Calculated properties

Compound & Space group & Method & Result \\
\hline
Li3VSe4 & P-43m & r2SCAN+rVV10 & unit-cell volume (8 atoms) 225.4 Å³ \\
CrSi3U4 & No. 140 & r2SCAN & unit-cell volume (32 atoms) 629.8 Å³; volume per atom 19.68 Å³ \\
Be2GeLiSi & No. 129 & MACE-MPA-0 (machine-learned potential) & unit-cell volume (Z = 2) 143.1 Å³ \\
B2GaInN4 & No. 82 & PBEsol & unit-cell volume 142.7 Å³; number of atoms in the cell 16; volume per atom 8.919 Å³ \\
InGaAs2 & Pna21 & r2SCAN & unit-cell volume 407.2 Å³; number of atoms in the cell 16 \\
BeOs5Zr3 & No. 189 & r2SCAN & unit-cell volume (9 atoms) 144.4 Å³ \\
GeO3Si & No. 148 & HSE06 & unit-cell volume (hexagonal axes, 30 atoms) 404.5 Å³ \\
CrPtPdNi & P2/m & PBEsol & unit-cell volume (4 atoms) 53.19 Å³ \\
BIN2Sr2 & No. 11 & r2SCAN & unit-cell volume 579.6 Å³; number of formula units Z 4 \\
BiK2S4Y & No. 10 & HSE06 & unit-cell volume 212.4 Å³; number of atoms in the cell 8 \\
Fe2Ni & No. 164 & PET-OMat-S (machine-learned potential) & unit-cell volume 34.36 Å³; number of formula units Z 1 \\
Hf5O12Rb4 & No. 164 & r2SCAN & unit-cell volume (21 atoms) 308.1 Å³ \\